DFT results

1. triclinic Ga5As3Te3 (P1): DFT (PBE) unit cell volume (Z = 1) 301.9 Å³, volume per atom 27.45 Å³
2. NbCuGa (P21/m): r2SCAN meta-GGA unit cell volume (6 atoms) 89.34 Å³, volume per atom 14.89 Å³